DFT results

Within rVV10, Bi2Cu2InO4Se2 (I4/mmm, tetragonal) is found to have an electronic density of states near the Fermi level (within about 0.4 eV) of 0.275 states/eV per atom.
CeFeSi2 (P-1, triclinic) was studied in r2SCAN, where its average volume per atom equals 17.1 Å³ per atom.
Sr2ZnBiP (P21/m) was studied in HSE06, where its computed band gap equals 0.84 eV.
Within r2SCAN+DMFT at 600 K with J = 0.44 eV and a fixed double counting, pyrite-type cobalt ditelluride (j: 0.44, double counting: fixed, bands: r2scan, kelvin: 600) is found to have a relative DMFT spectral weight of the magnetic ions at the poorer gap edge (taken as 0 for no gap or a gap set by a wide band) of 0.00 %.
A neutral Fe vacancy defect in CoFe7 (I4/mmm, tetragonal) (site 2a at 0 0 0, Fe-rich) was studied in r2SCAN, where its unrelaxed formation energy E_f equals 2.16 eV and its total magnetic moment change ΔM equals -1.4 Bohr magnetons.
Within HSE06 + spin-orbit coupling, AsCa4NSe (I4mm, tetragonal) is found to have an intrinsic charge-carrier density (n_i, 900 K) of 8.4e+14 cm⁻³.
BaSrCu2Zn2 (P-3m1) was studied in LDA (remark: doubtful), where its electronic density of states near the Fermi level (within about 0.2 eV) equals 0.590 states/eV per atom.
Ca2MgSr2 (I4/mmm, tetragonal) was studied in r2SCAN, where its λ_e-ph equals 0.25, its percentage of the electron-phonon coupling constant λ from the three lowest branches equals 32 %, its superconducting T_c equals 0.00 K, its superconducting critical temperature T_c (anisotropic calculation) equals 0.00 K, its phonon-enhanced Sommerfeld coefficient equals 18 mJ/(K² mol of formula units) and its DOS at E_F summed over both spin channels equals 1.25 per eV per atom.
Within r2SCAN, the (10-11) surface plane of β-Al9Mn3Si (outermost layer Al, subsurface 2 Mn) is found to have a vacuum work function of 4.33 eV.
Cu2MnPd (Pmmn, orthorhombic) was studied in r2SCAN, where its D(E_F) equals 0.39 per eV per atom.
GeTe2Zn (R3m, rhombohedral) was studied in HSE06, where its computed smallest valence-to-conduction band separation at the same k-point equals 1.05 eV, its D_calc equals 5.21 g/cm^3 and its decomposition energy ΔE_d (compound minus competing phases) equals 136 meV per atom.
Within r2SCAN, LiTaF6 (R-3) is found to have an ε(0) of 6.1.
AgAs2In3S2 (P-4m2, tetragonal) was studied in r2SCAN+rVV10, where its main component V_zz of the EFG tensor at Ag equals -1.18 ×10²¹ V/m², its (V_xx − V_yy)/V_zz at the Ag site equals 0.00, its main component V_zz of the EFG tensor at As equals 1.81 ×10²¹ V/m², its (V_xx − V_yy)/V_zz at the As site equals 0.36, its magnitude of e²qQ/h at the As site equals 13.6 MHz and its highest-frequency As NQR line equals 6.96 MHz.
Within r2SCAN, recoil-free γ-ray resonance absorption by ruthenium-99 in AlRu2Sb (Fm-3m, cubic) is found to have a Ru Mössbauer shift δ (w.r.t. Ru metal) of -0.65 mm/s and an electric quadrupole interaction parameter eQV_zz for ruthenium of 0.00 mm/s.
Within r2SCAN, SrLa3O4Se3 (Amm2) is found to have a main component V_zz of the EFG tensor at Sr of -3.79 ×10²¹ V/m², a (V_xx − V_yy)/V_zz at the Sr site of 0.39, a magnitude of e²qQ/h at the Sr site of 28.0 MHz and a highest-frequency Sr NQR line of 4.60 MHz.
Within PBEsol, Cd3Se2Te (P3m1, trigonal) (-1.5% biaxial strain in the (0001) plane) is found to have a softest optical mode frequency at q = 0 (negative if unstable) of 18.22 cm^-1.
Within r2SCAN, La2CoAgGa (P21/m) is found to have a heat of formation of -0.29 eV/atom.
Cs4Se14Zr3 (C2/c, monoclinic) was studied in r2SCAN+rVV10, where its average atomic basin volume of cesium from Bader analysis equals 38.2 Å3, its average atomic basin volume of zirconium from Bader analysis equals 13.4 Å3 and its average atomic basin volume of selenium from Bader analysis equals 33.9 Å3.
The 237Np Mössbauer spectrum of InNpO4 (Cmmm) was studied in r2SCAN, where its isomer shift at Np nuclei (NpAl2 standard) equals -35 mm/s.
Within PBE0, Ge3SSeSn3Te4 (Cm, monoclinic) (remark: doubtful: the cells may differ in a second way, such as a distortion that only some of them made, so their differences needn't come from the stated change) is found to have a computed band gap of 1.04 eV.
Within r2SCAN+U, Al4NiO8Zn (R3m, rhombohedral) is found to have an average volume per atom of 9.4 Å³ per atom.
HfBr4 (hafnium(IV) bromide) (P2/c, monoclinic) was studied in r2SCAN+rVV10, where its density-of-states mass of conduction electrons equals 5.5 m0, its effective density of states for electrons at room temperature equals 3.3e+20 cm⁻³, its energy distance from the lowest conduction band to the next equals 0.00 eV, its hole mass equals 1.9 m0, its m_dh* equals 2.8 m0 and its N_v at room temperature equals 1.2e+20 cm⁻³.
Within GFN1-xTB (tight binding), AsGa2P (P-4m2, tetragonal) (4 + 4 superlattice) is found to have an average volume per atom of 23.2 Å³ per atom.
Within PBEsol, AgInTe2 (silver indium ditelluride) (Amm2, orthorhombic) is found to have a computed band gap of 0.00 eV. Experimentally, AgInTe2 (I-42d) has a band gap of 0.99 eV (300 K, indirect, absorption).